Calculated properties

When MgBeCd4Se2Te4 [C2] is calculated with r2SCAN, the mean electronic relative permittivity is 6.748 and the long-wavelength refractive index (mean over directions) is 2.598.
We ran SOGGA on Au3NbSe2Te2 [Cmm2] (remark: doubtful) and found that its mean electronic relative permittivity is 9.708 and its long-wavelength refractive index (mean over directions) is 3.116.